DFT results

Zn2SeS (space group P-4m2) | r²SCAN | heat of formation -0.9 eV atom⁻¹
YMn4Al8 intermetallic (space group I4/mmm) | r²SCAN | heat of formation -0.4 eV atom⁻¹
Ti12PtSn3 intermetallic (space group Pmmm) | r²SCAN | heat of formation -0.4 eV atom⁻¹
HgTl2S (space group R3m) | r2SCAN+rVV10 | heat of formation -0.3 eV atom⁻¹
AuCu2Al (space group F-43m) | GGA-PBEsol | heat of formation -0.2 eV atom⁻¹
C3H8ON2 (space group P21212) | r2SCAN+rVV10 | heat of formation -0.3 eV atom⁻¹
Sr2IrNi intermetallic (space group R3m) | revTPSS (remark: doubtful: it includes the strain energy of another functional's geometry) | heat of formation -0.1 eV atom⁻¹
molybdenum arsenide (MoAs) (space group P-6m2) | r²SCAN | heat of formation -0.3 eV atom⁻¹
cobalt zinc silicide (Co7Zn4Si) (space group Immm) | r²SCAN | heat of formation 0.0 eV atom⁻¹
Na5CoO2Te (space group P4/mmm) | r²SCAN | heat of formation -1.2 eV atom⁻¹
nickel germanide (Ni2Ge) (space group P6_3/mmc) | r²SCAN | heat of formation -0.2 eV atom⁻¹; vs lab value: Ni2Ge (Pnma): formation enthalpy -110.1 kJ/mol, or -0.3804 eV/atom
sodium rhodium fluoride (Na3RhF7) (space group Cm) | r²SCAN | heat of formation -2.4 eV atom⁻¹
LaMg3InAs4 (space group P63mc) | r2SCAN+rVV10 | heat of formation -0.9 eV atom⁻¹
Fe5B2Pb (space group I4/mcm) | SevenNet-l3i5 (machine-learned potential) | heat of formation 0.0 eV atom⁻¹
indium selenide (InSe3) (space group P1) | r²SCAN | heat of formation -0.4 eV atom⁻¹
K3PuP2S8 (space group P21/c) | r2SCAN+rVV10 | heat of formation -1.2 eV atom⁻¹
potassium gold sulfide (KAuS) (space group Cmcm) | HSE (remark: doubtful: it relaxed to a cell whose proportions differ from the given one's by over 8%) | heat of formation -0.8 eV atom⁻¹
ytterbium gold silicide (YbAu2Si2) (space group I4/mmm) | r²SCAN | heat of formation -0.6 eV atom⁻¹
Cu2GaBSe4 (space group I-4) | r2SCAN+rVV10 | heat of formation -0.4 eV atom⁻¹
hafnium rhodium silicide (Hf3RhSi3) (space group Cmcm) | r²SCAN | heat of formation -1.0 eV atom⁻¹
Bi2MgS4 (space group C2/m) | r²SCAN | heat of formation -0.8 eV atom⁻¹
C14H18N4O4 (space group P21/c) | r2SCAN+rVV10 | heat of formation -0.3 eV atom⁻¹
Y3Mg4Pt4 intermetallic (space group Immm) | r²SCAN | heat of formation -1.0 eV atom⁻¹
InGa7Sn2 intermetallic (space group Cmmm) | r²SCAN | heat of formation 0.2 eV atom⁻¹